| formula | space group | theory | total spin moment [μB/formula unit] |
|---|---|---|---|
| monoclinic Ca9Y2O12 | #12 | HSE | 0.00 |